Simulation summary

formula, symmetry, method, solar-weighted absorptance of an optically thick sample [%], visible light transmittance of a 10 nm film [%], hyperbolic window width [eV], average interband ε₂ between 800 and 2500 nm
Ba2Pd6InAs, R-3m, r2SCAN meta-GGA, 48, 28, 0.00, 29
tetragonal Cr4GaAl, P4/mmm, r2SCAN meta-GGA, 48, 18, 0.00, 23
tetragonal Ag2HgGeSe4, I-42m, r2SCAN+rVV10, 71, 54, 0.00, 3.5
hexagonal Sr2Cu2SbP, P-6m2, r2SCAN meta-GGA, 61, 24, 0.00, 0.44